First-principles data

At the r2SCAN level, RbNaLiH3 in Imm2 shows a density of 2.061 g/cm³, a mean distance to the nearest neighbour of 2.221 Å, a mean distance from Na to its 5 nearest neighbours of 2.249 Å and a mean distance from Li to its 5 nearest neighbours of 2.116 Å. Measurements on AuI (P42/ncm) find a density of 8.25 g/cm³ (293 K, pycnometry). At the r2SCAN+D4 level, AuI in P4_2/ncm shows a density of 8.19 g/cm³ and an energy above competing phases of -10 meV/atom. At the r2SCAN level, KHf2N3 in Cmcm shows a density of 7.76 g/cm³, an energy above competing phases of 149 meV/atom and a cohesive energy of 6.12 eV/atom. According to r2SCAN, FeGe3 in P-1 has a density of 7.17 g/cm³. At the r2SCAN level, Ba24Sc23AlO60 in Pm shows a density of 5.26 g/cm³, an energy above competing phases of 28 meV/atom and a cohesive energy of 6.33 eV/atom. According to r2SCAN, glassy W68Zr32 (at.%) (remark: a learned potential made the glass) has a density of 13.8 g/cm³. At the r2SCAN level, PbSc3N2 in P6_3/mmc shows a density of 6.67 g/cm³, an energy above competing phases of 1 meV/atom, a cohesive energy of 5.71 eV/atom and a states at Fermi level of 0.22 per eV per atom. At the LDA level, TaFeSi in Pnma shows a density of 11.49 g/cm³, an energy above competing phases of -78 meV/atom and a states at Fermi level of 0.76 per eV per atom.